First-principles data

Calculations on antisite bismuth on the aluminum sublattice in cubic Bi3Al5O12 in #230 (crystallographic site 16a located at 0, 0, 0) with r2SCAN with HSE06 band edges (remark: further charges may be stable) yield an emission width at 300 K (electron capture at charge +2) of 0.81 eV.
Calculations on Cr_{Ge} in cubic K4GeSe4 in P-43n (site 2a at 0 0 0) with r2SCAN+rVV10 with HSE06 band edges yield an emission width at 300 K (hole capture at charge -1) of 0.43 eV.
Calculations on Cr_{Si} in zinc-blende SiC with r2SCAN with HSE06 band edges yield an emission width at 300 K (electron capture at charge +1) of 0.43 eV.
Calculations on Sr_{Sn} in cubic Sr6SnO8 in Fm-3m with r2SCAN with HSE06 band edges yield an emission width at 300 K (electron capture at charge -1) of 0.51 eV.